With r²SCAN+rVV10 with HSE06 band edges, we obtain for Immm LiC(011) on F-43m InAs(110) a valence offset (film less substrate) of -2.50 eV and a conduction offset (film less substrate) of 1.85 eV.
With r²SCAN+rVV10, we obtain for PdLi2Cl5 (space group Cmcm, orthorhombic) an electrons per atom (filled shells, Pd 4d) of 8.5, a band centre from the Fermi level (filled shells, Pd 4d) of -3.58 eV, an electrons per atom (filled shells, Cl 3p) of 5.5 and a band centre from the Fermi level (filled shells, Cl 3p) of -3.07 eV.